Computed values

La2Ir3AuGa4 [#115]; r2SCAN; volume 19.3 Å³ per atom